Computed values

compound	space group	case	theory	result
AsOF	Pna21	+2% uniaxial strain along [001]	r2SCAN+D3(BJ)	longest distance from O to its first shell of neighbours 1.802 Å; mean transverse strain -0.532 %
Mg<sub>4</sub>TiSnO<sub>8</sub>	No. 2	(001) plane strained biaxially by -0.5%	DFT (r2SCAN)	longest distance from O to its first shell of neighbours 2.241 Å; strain normal to the (001) plane 0.354 %